Calculated properties

A random alloy of Cu3AsS3.583Se0.417 (I-42m) was studied in HSE06 hybrid DFT, where its energy gap to the conduction band edge at the zone-boundary point k = (0.5, 0.5, 0.5) equals 0.89 eV.
Within HSE06 hybrid DFT, a random solid solution of MoS1.486Se0.514 (R3m) is found to have a band gap from the valence band maximum to the conduction band edge near k = (0.33, 0.34, 0.5) of 1.48 eV and a band gap from the valence band maximum to the conduction band edge near k = (0.18, 0.18, 0) of 1.49 eV.
A random solid solution of GaSb0.489As0.511 (F-43m) was studied in HSE06 hybrid DFT, where its L-point conduction-band edge relative to the valence-band top equals 1.24 eV.
A random solid solution of Hf0.371Zr0.629S2 (P-3m1) was studied in HSE06 hybrid DFT, where its M-point conduction band edge relative to the VBM equals 1.87 eV and its band gap from the valence band maximum to the conduction band edge near k = (0, 0.29, 0.26) equals 2.06 eV.
A random alloy of Cd0.875Zn0.125GeP2 (I-42d) was studied in HSE06 hybrid DFT, where its energy gap to the conduction band edge at the zone-boundary point k = (0.5, 0.5, 0) equals 1.94 eV and its band gap from the valence band maximum to the conduction band edge near k = (0.14, 0, 1) equals 2.06 eV.